Q: What does r2SCAN give for Hf<sub>2</sub>SbN<sub>2</sub> (space group P-3m1, #164)?
A: The net magnetic moment is 0.00 μB per formula unit.

Q: What does WC give for CuCo2Ni (space group P-6m2) (remark: another spin order may be lower)?
A: The total spin moment per formula unit is 4.05 μB.

Task: estimate the PBEsol result for U<sub>2</sub>Mn (space group P6/mmm, #191).
Answer: total spin moment 1.21 μB/formula unit

Task: estimate the mBEEF result for RuTi2O6 (space group P312) (remark: another spin order may be lower).
Answer: net moment per formula unit 2.00 μB

Q: What does PBEsol give for CaSc4B4ON2 (space group P-3m1)?
A: The net magnetic moment is 0.00 μB/formula unit.

Task: estimate the r2SCANh result for Ag<sub>15</sub>Al<sub>8</sub>RhB<sub>8</sub>Se<sub>32</sub> (space group P-4, #81).
Answer: total magnetic moment per formula unit 0.00 μB

Task: estimate the r2SCAN+rVV10 result for Li<sub>2</sub>CaPaF<sub>8</sub> (space group I-4, #82) (remark: the magnetic order is undecided).
Answer: total magnetic moment 1.00 μB per formula unit

Q: What does r2SCAN+rVV10 give for CdGa2GeAs4 (space group I-4)?
A: The magnetic moment is 0.00 μB/formula unit.

Q: What does r2SCAN+rVV10 give for HfGe4S6 (space group P-1)?
A: The net magnetic moment is 0.00 μB per formula unit.

Task: estimate the r2SCAN result for Fe3Ni3Pt (space group I4mm) (remark: another spin order may be lower).
Answer: total spin moment 11.35 μB/formula unit

Q: What does r2SCAN give for Ba<sub>2</sub>HfOS<sub>3</sub> (space group Immm, #71)?
A: The net magnetic moment is 0.00 μB per formula unit.

Task: estimate the r2SCAN result for Ti2V3S6 (space group R-3).
Answer: total magnetic moment 0.00 μB per formula unit

Q: What does r2SCAN+rVV10 give for CdAlSbTe (space group Cc, #9)?
A: The net magnetic moment is 0.00 μB per formula unit.

Q: What does HSE06 give for LaAlH<sub>6</sub> (space group R-3m, #166)?
A: The total spin moment is 0.00 μB/formula unit.

Task: estimate the HSE12s result for MnFe<sub>4</sub>Pt<sub>3</sub>Pd<sub>4</sub> (space group Pmmm, #47) (remark: not the ground state; doubtful: the run may have ended in a false, metastable or unconverged electronic or spin state).
Answer: net magnetic moment per f.u. 20.66 μB

Task: estimate the r2SCAN result for CoRhGa2 (space group P4/mmm).
Answer: magnetic moment 0.00 μB/formula unit

Task: estimate the r2SCANh result for LiLa<sub>12</sub>Ag<sub>3</sub>Ge<sub>4</sub>S<sub>28</sub> (space group P3, #143).
Answer: total magnetic moment 0.00 μB per formula unit

Q: What does r2SCAN+rVV10 give for MnI2 (space group R-3m)?
A: The magnetic moment is 0.00 μB per formula unit.

Task: estimate the PBE+U result for Mg<sub>2</sub>Nb<sub>2</sub>VO<sub>8</sub> (space group C2/c, #15).
Answer: total magnetic moment per formula unit 0.00 μB

Q: What does r2SCAN give for Mo4Ge3Si5 (space group P4/nmm)?
A: The magnetic moment per formula unit is 0.00 μB.

Task: estimate the r2SCAN0 result for Li2BeCl4 (space group P-3m1).
Answer: magnetic moment 0.00 μB/formula unit

Task: estimate the HSEsol result for RbBiS<sub>2</sub> (space group R-3m, #166).
Answer: net magnetic moment 0.00 μB/formula unit

Task: estimate the r2SCAN+U result for NH<sub>4</sub>NaNi<sub>3</sub>(P<sub>2</sub>O<sub>7</sub>)<sub>2</sub>·2H<sub>2</sub>O (space group C2/c, #15).
Answer: magnetic moment 0.00 μB/formula unit

Q: What does r2SCAN give for LiZn<sub>6</sub>Mo<sub>16</sub>TcO<sub>56</sub> (space group P1, #1) (remark: the magnetic order is undecided)?
A: The magnetic moment per formula unit is 4.0 μB.